Computed values

TaAlPb2O6 (space group Fm-3m) by GAM → unit-cell volume 503.3 Å³, number of formula units Z 4
CrB4 (space group Pnnm) by r²SCAN → unit-cell volume (10 atoms) 72.90 Å³
Cd4As2I3 (space group Pa-3) by rVV10 → unit-cell volume (72 atoms) 2331 Å³
strontium pyrotantalate (space group C2/m) by LDA → unit-cell volume 377.1 Å³, number of formula units Z 2
MoTiN2 (space group P-6m2) by PET-OMAD-S (machine-learned potential) → unit-cell volume (Z = 1) 38.40 Å³, volume per atom 9.599 Å³
Ga3Cu5Te6I2 (space group I-43m) by r2SCAN+rVV10 → unit-cell volume 1721 Å³, number of formula units Z 4
chalcopyrite cadmium germanium phosphide by HSE06+D3 → unit-cell volume 346.1 Å³, number of formula units Z 4, volume per atom 21.63 Å³
chromium(II) bromide (space group P-3m1) by rev-vdW-DF2 → unit-cell volume 75.45 Å³, number of formula units Z 1
RbKGe2Br6 (space group C2/c) by r2SCAN+rVV10 → unit-cell volume 1510 Å³, number of atoms in the cell 40, volume per atom 37.75 Å³
Nb2Ti (space group P63/mmc) by PET-OMat-S (machine-learned potential) → unit-cell volume 227.1 Å³, number of atoms in the cell 12, volume per atom 18.92 Å³
Ba2RaCl6 (space group P-62m) by r2SCAN0 → unit-cell volume 271.5 Å³, number of formula units Z 1, volume per atom 30.17 Å³
Sr3Ag11 (space group Immm) by r²SCAN → unit-cell volume 635.3 Å³, number of atoms in the cell 28, volume per atom 22.69 Å³
SrZnNiO3 (space group C2/m) by r2SCAN+U → unit-cell volume 290.6 Å³, number of atoms in the cell 24, volume per atom 12.11 Å³
uranyl fluoride (space group R-3m) by rVV10 → unit-cell volume (hexagonal axes) 233.6 Å³, number of formula units Z 3
Y2CTe (space group R-3m) by r²SCAN → unit-cell volume (hexagonal axes) 268.9 Å³, number of formula units Z 3, volume per atom 22.41 Å³
Co3Pt2 (space group P-3m1) by BLYP → unit-cell volume (Z = 1) 78.41 Å³